Calculated properties

formula & space group & case & theory & surface energy [J/m2] \\
\hline
FeCoP & Pnma & (210)-oriented surface, terminated by P over Fe & r2SCAN & 1.65 \\
Ni2AuGa & Pmma & (001)-oriented surface, 12.3 Å film & MACE-MPA-0 (machine-learned potential) & 1.46 \\